LiMgPdAgSb2 [Pmm2]; r2SCAN+rVV10; cell volume V (Z = 1) 125.5 Å³
tetragonal ordered Al$_{2}$Sn$_{0.5}$Si$_{0.5}$Te [I$\bar{4}$, tetragonal]; HSE06; unit cell volume (16 atoms) 451.3 Å³
Hf4N4At3Br [Fmm2]; HSE06+D3(BJ); volume of the conventional unit cell 1114 Å³; number of atoms in the cell 48; volume per atom 23.20 Å³
trigonal NbTiC [P3m1, trigonal]; PBEsol; volume of the conventional unit cell (Z = 1) 39.64 Å³
zinc-blende mercuric telluride; PBE+D3(BJ); volume of the conventional unit cell (Z = 4) 284.7 Å³
orthorhombic SiH$_{2}$Cl$_{2}$ [Cmc2$_{1}$, orthorhombic]; r2SCAN+D4; cell volume V 445.6 Å³; number of formula units Z 4; volume per atom 22.28 Å³
tetragonal Cr$_{5}$Ta$_{3}$ [P4/mmm, tetragonal]; PBEsol; unit cell volume 108.8 Å³; number of formula units Z 1
rock-salt ZrC [Fm-3m]; PBEsol; cell volume 101.9 Å³; number of atoms in the cell 8; volume per atom 12.74 Å³
monoclinic Ti$_{3}$NbSi$_{2}$Ge$_{2}$ [Pm, monoclinic]; r2SCAN+D3(BJ); unit cell volume (Z = 1) 121.8 Å³
trigonal Ni$_{3}$NbMg$_{2}$Sb$_{3}$ [P3m1, trigonal]; PBE; cell volume V (Z = 1) 167.0 Å³; volume per atom 18.55 Å³
cubic Ru$_{7}$V [Fm$\bar{3}$m, cubic]; MACE-MPA-0 (machine-learned potential); conventional cell volume 447.6 Å³; number of formula units Z 4; volume per atom 13.99 Å³
orthorhombic HgCu$_{2}$SiSe$_{4}$ [Pmn2$_{1}$, orthorhombic]; r2SCAN; unit cell volume (Z = 2) 361.0 Å³